Al2Pt2La [No. 129] was studied in r2SCAN meta-GGA, where its DOS near EF (about ±0.2 eV) equals 0.745 states/eV per atom.
RbKAuAs [Ama2] (at 3 GPa) was studied in DFT (PBEsol) (remark: without LO-TO splitting), where its highest phonon wavenumber at q = 0 (without LO–TO splitting) equals 229 1/cm.
a SnPb2S2Te(10-10) slab [No. 164] (d_slab = 7.4 Å) was studied in r2SCAN meta-GGA, where its surface energy γ equals 0.2 J/m².
An O vacancy defect (VO) in PtMgSr3O6 [No. 167] was studied in DD-RSH-CAM (remark: further charges may be stable), where its (2+/+) CTL above the VBM equals 1.23 eV, its (2+/+) CTL below the CBM equals 4.90 eV, its (+/0) CTL above the VBM equals 2.45 eV and its (+/0) CTL below the CBM equals 3.69 eV.
AuYTe2 [No. 113] was studied in r2SCAN+rVV10, where its atomic volume equals 28 Å^3/atom.
an AuPt2IrBa8(110) slab [No. 65] (outermost layer a half layer of Ba, subsurface Ba and 2 Pt) was studied in r2SCAN meta-GGA, where its E_vac − EF equals 2.0 eV.
As on the Sb site (AsSb) in cubic K2CsSb (on 1 of 8 sublattice sites) was studied in DFT (PBEsol), where its substitution energy equals 0.5 eV.
Within r2SCAN meta-GGA, Ir2SrAs2 [No. 139] is found to have a formation energy of -0.7 eV atom⁻¹.
LiCuInAlTe4 [I-4] was studied in LDA (VWN), where its computed smallest valence-to-conduction band gap at the same k-point equals 1.022 eV.
Within r2SCAN meta-GGA, Ta3GaN [Pm-3m] is found to have a total magnetic moment per atom of 0.1 μ_B/atom.
Measurements on VSi2 (C40, P6222) find a density of 4.63 g/cm³. Within r2SCAN meta-GGA, C40 VSi2 [No. 180] (spin-restricted) is found to have a ρ_calc of 4.75 g/cc, a cohesive energy of 5.13 eV atom⁻¹ and a total DOS at the Fermi energy of 0.628 per eV per atom.
Within r2SCAN meta-GGA, Li7B18Cl [No. 38] is found to have an effective hole mass parallel to a of 0.21 m0, a hole mass parallel to the c-axis of 0.43 m0 and a hole effective mass along the b axis of 0.74 m0.
Within MACE-MPA-0+D3(BJ) (machine-learned potential), TaAlBa2O6 [No. 225] is found to have an atomic volume of 13 Å^3/atom.
In experiments on Hf3N4 (I-43d), the density is 13.06 g/cm³ (cubic (c-Hf3N4)). c-Hf3N4 was studied in r2SCAN meta-GGA, where its energy above the convex hull equals 87 meV per atom, its cohesive energy equals 7.25 eV atom⁻¹, its ρ_calc equals 13.02 g/cc and its formation energy with SOC equals -1.784 eV atom⁻¹.
Within r2SCAN+U, Ca3LaTi4O12 [Pm] is found to have a mean atoms-in-molecules (AIM) basin volume for Ca of 11.5 Å³, a mean atoms-in-molecules (AIM) basin volume for La of 16.9 Å³, a mean atoms-in-molecules (AIM) basin volume for Ti of 6.9 Å³ and a mean atoms-in-molecules (AIM) basin volume for O of 12.6 Å³.
Within DFT (PBEsol), BaNiC2O6 [R-3m] (remark: not the ground state) is found to have a total magnetic moment per atom of 0.2 μ_B/atom.
Within r2SCAN meta-GGA, Pt3Mg5Ca2 [No. 36] is found to have a DOS(EF) (with SOC) of 0.41 per eV per atom and a cohesive energy with SOC of 3.52 eV atom⁻¹.
Within r2SCAN+U, CoSrCs2F6 [No. 225] is found to have a computed minimum vertical gap between the valence and conduction bands of 4.06 eV.
Pt2SbS6 [C2/m] was studied in r2SCAN+rVV10, where its ε′(633 nm) equals 17 and its Im(ε) at 633 nm equals 5.0.
Within r2SCAN meta-GGA, VSc6O12 [No. 148] is found to have a free-carrier plasma frequency of 0.98 eV, a r.m.s. Fermi speed of 0.98 ×10⁵ m/s, a figure of merit ρ0λ of 55.2 ×10⁻¹⁶ Ω m², a lowest free-carrier plasma energy of 0.97 eV, a max. plasma freq. of 1.00 eV and a resistivity–mean free path product along the best axis of 54.6 ×10⁻¹⁶ Ω m².
Within r2SCAN meta-GGA, Pd6Cu2Ag [Fmmm] is found to have a mean net atomic charge of Pd from Bader analysis of -0.10 e, a mean net atomic charge of Cu from Bader analysis of 0.27 e and a mean net atomic charge of Ag from Bader analysis of 0.09 e.
Within SevenNet-0 (machine-learned potential), NiPdGeSi [No. 26] (remark: doubtful: it relaxed to a cell whose proportions differ from the given one's by over 8%) is found to have a shear modulus (VRH average) of 30.64 GPa, an E_VRH of 85.69 GPa, a ν_VRH of 0.398, a longitudinal wave velocity of the polycrystalline aggregate of 4.845 km s⁻¹, a polycrystalline shear wave velocity of 1.992 km s⁻¹ and a Debye temperature ΘD from the average sound velocity of 276.6 K.
Al12Ru3Fe [No. 38] (ε_biax = -0.75% in the (001) plane) was studied in r2SCAN meta-GGA, where its strain-induced change in total energy equals 1.499 meV per atom and its mean in-plane stress σ∥ (positive = tensile) equals -1.872 GPa.
Mn2CaP2 [No. 164] was studied in r2SCAN meta-GGA, where its square root of the c-axis mean-square displacement (MSD) of Ca at 298 K equals 0.086 Å, its √⟨u_⊥c²⟩ of Ca at 298 K equals 0.090 Å, its square root of the c-axis mean-square displacement (MSD) of Mn at 298 K equals 0.082 Å, its √⟨u_⊥c²⟩ of Mn at 298 K equals 0.088 Å, its square root of the c-axis mean-square displacement (MSD) of P at 298 K equals 0.081 Å and its √⟨u_⊥c²⟩ of P at 298 K equals 0.083 Å.